DFT results

With DFT (r2SCAN), we obtain for Ge substituting for Al in NbPd2Al (P4/mmm) (1 in 8) a substitution energy of 1.53 eV.
Calculations on F₈IrPb₂ (#12) with DFT (r2SCAN) yield an energy above hull of 3 meV/atom, a cohesive energy of 3.98 eV/atom, a density of 7.02 g/cm³ and a formation energy with spin-orbit coupling of -2.136 eV/atom.
With DFT (r2SCAN), we obtain for a (101̄1)-oriented As₄MgNi₆ surface (#187) (spin-paired calculation) a surface energy of 0.89 J/m².
With DFT-PBEsol, we obtain for CuPSiZr (#129) a resistivity from phonons at 300 K (in the basal plane) of 12.41 μΩ cm, a resistivity from phonons at 300 K (along c) of 31.07 μΩ cm, an electron-phonon coupling constant λ of 0.146 and an electrons' mean free path at 300 K of 21.59 nm.
With DFT (r2SCAN), we obtain for Ba2IrAl2 (R-3m) a net moment of 0.00 μB per atom.
Calculations on Ba₂PdSr₆ (#225) with DFT (r2SCAN) yield a volume of 52.9 Å³ per atom.
With DFT (r2SCAN), we obtain for CdMg₃₀O₃₂Zn (#123) (T/K = 600) a lattice thermal conductivity of 11 W/(m K), an isotopically pure lattice thermal conductivity of 11 W/(m K), a lattice thermal conductivity in 100 nm grains of 6.7 W/(m K), a lattice thermal diffusivity of 2.7 mm²/s, an isochoric heat capacity of 4.06 MJ/(m³ K) and a heat capacity weighted anharmonic linewidth percent of frequency of 2.4.
With DFT (r2SCAN), we obtain for CuRhSr₂ (#38) an energy of formation of -0.18 eV per atom.
Calculations on half-Heusler HfNiSn (F-43m) with DFT (r2SCAN) yield an elastic constant (C11) of 266 GPa, an elastic constant (C12) of 75.2 GPa and an elastic constant (C44) of 81.3 GPa.
With DFT (r2SCAN), we obtain for LiAsF6·H2O (Imma) a rms displacement along one axis at 0 K (Li) of 0.094 Å, a rms displacement along one axis at 0 K (H) of 0.155 Å, a rms displacement along one axis at 0 K (As) of 0.041 Å, a rms displacement along one axis at 0 K (O) of 0.074 Å and a rms displacement along one axis at 0 K (F) of 0.070 Å.
With r²SCAN+D4, we obtain for CrCuF₈ (#87) (remark: the magnetic order is undecided) a net moment of 0.10 μB per atom.
Calculations on CeK₃Te₆U₂ (#12) with r²SCAN+rVV10 shifted to the HSE06 gap yield a refractive index at 589 nm (at 38° from a) of 2.26, a refractive index at 589 nm (at 37° from b) of 2.41 and a refractive index at 589 nm (at 6° from c) of 2.43.
Calculations on Co_Ga in O-In-Ga-Zn glass (14.3 at.% In, 14.3 at.% Ga and 14.3 at.% Zn, balance O) with hybrid DFT (HSE06) (remark: this method missed its lab check; a learned potential made the glass; only 3 of 6 sites gave a value; often inside a band) yield a standard deviation over sites of the vertical level above valence band (charge 0 to -1) of 0.27 eV.
With DFT (r2SCAN), we obtain for Ni₁₄TiZn (#123) an electrons per atom (filled shells, Ti 3d) of 3.0, a band centre from the Fermi level (filled shells, Ti 3d) of -2.80 eV, an electrons per atom (filled shells, Ni 3d) of 8.8, a band centre from the Fermi level (filled shells, Ni 3d) of -2.23 eV, an electrons per atom (filled shells, Zn 3d) of 10 and a band centre from the Fermi level (filled shells, Zn 3d) of -7.32 eV.
With DFT (LDA), we obtain for a (100)-oriented IrRu₃ surface (#44) (5.4 Å thick film) (remark: doubtful: it includes the strain energy of another functional's geometry) a surface energy of 4.16 J/m².
With DFT (r2SCAN), we obtain for AlS₄Y₆ (#63) a states at the Fermi level per eV per atom of its element (Y 4d) of 0.73, a states at the Fermi level per eV per atom of its element (Al 3p) of 0.22 and a states at the Fermi level per eV per atom of its element (S 3p) of 0.053.
With r²SCAN+rVV10, we obtain for Bi₃Ca₂Pd₂ (#12) a resistivity times mean free path along worst axis of 26.9 ×10⁻¹⁶ Ω m².
With DFT-PBEsol, we obtain for Ca₂Co₃Cu (#166) a transverse speed of sound in a polycrystal of 2.777 km/s and an elastic Debye temperature of 373.2 K.
Calculations on Ir₃La₂P₄Rh (#115) with DFT (r2SCAN) yield a sizes of spin moments (with spin-orbit coupling, Rh) of 0.11 μB and a net spin moment (with spin-orbit coupling) of 0.19 μB per formula unit.
Calculations on HgNiF2 (Fdd2) with r²SCAN+U yield a net moment of 0.00 μB per atom.
Calculations on electrons in hexagonal BaTiO3 (P63/mmc) with r²SCAN + spin-orbit coupling yield a highest power factor over relaxation time (900 K) of 40 ×10¹⁰ W/(m K² s).
With DFT (r2SCAN), we obtain for AlNbTa₁₄ (#65) a reflectance (450 nm) of 44 %, a reflectance (550 nm) of 51 %, a reflectance (633 nm) of 62 % and a reflectance (650 nm) of 64 %.
Calculations on the C_Al-Cl_O associate in α-aluminum(III) oxide with hybrid DFT (HSE06) (remark: C_Al–Cl_O(-2) can rearrange into a lower defect; C_Al–Cl_O(-2) has rearranged away from the named sites; C_Al–Cl_O can rearrange into a lower defect) yield a net spin moment (charge -2) of 0 μB.
With r²SCAN+rVV10, we obtain for I₇TeZr₃ (#156) a site moments (Zr) of 0.60 μB.
Calculations on RbLiSnSe2 (C2/m) with r²SCAN+rVV10 yield an electrons per atom (filled shells, Rb 4p) of 6.0, a band centre from the valence band top (filled shells, Rb 4p) of -11.15 eV, an electrons per atom (filled shells, Sn 5s) of 1.7, a band centre from the valence band top (filled shells, Sn 5s) of -5.82 eV, an electrons per atom (filled shells, Sn 5p) of 2.1 and an electrons per atom (filled shells, Se 4p) of 4.9.
Calculations on As₄BeGeSiZn (#5) (atomic ordering with C2 symmetry) with AK13 yield a hole mass (harmonic mean over directions) of 0.264 m_e.
With r²SCAN+rVV10, we obtain for As₂La₄SnTe (#10) a field gradient Vzz (Sn) of 8.79 ×10²¹ V/m², a field gradient's asymmetry (Sn) of 0.42, a field gradient Vzz (Te) of -3.46 ×10²¹ V/m² and a field gradient's asymmetry (Te) of 0.68.
Calculations on the Mg_Nb defect (4-fold site) in tetragonal N₃Nb₄ (substituted fraction x = 1/20) with N12 yield a density of states within about 0.4 eV of the Fermi level of 0.418 states/eV per atom.
With mTASK, we obtain for PtZn2Sn (P63/mmc) (on the lattice of PtZn2Ge) (remark: doubtful: the k-mesh, or the interpolation on it, may be too coarse) a density of states within about 0.2 eV of the Fermi level of 0.171 states/eV per atom.
Calculations on Fe₃Mg₂Mo₅O₃₀Sr₁₀ (#2) with r²SCAN+U yield a nearest neighbours (Mo–O) of 1.88 Å, a nearest neighbours (Fe–O) of 1.95 Å, a nearest neighbours (Mg–O) of 2.02 Å and a nearest neighbours (Sr–O) of 2.56 Å.
With DFT (r2SCAN), we obtain for Ag₃Al₄ (#166) a states at the Fermi level per eV per atom of its element (Ag 4d) of 0.048 and a states at the Fermi level per eV per atom of its element (Al 3p) of 0.27.
With DFT (r2SCAN), we obtain for BiCu₂O₄ (#88) a quadrupole coupling size (Cu) of 48.6 MHz, a highest NQR line (Cu) of 24.3 MHz, a field gradient Vzz (O) of 7.98 ×10²¹ V/m², a field gradient's asymmetry (O) of 0.78, a quadrupole coupling size (O) of 4.94 MHz and a highest NQR line (O) of 1.35 MHz.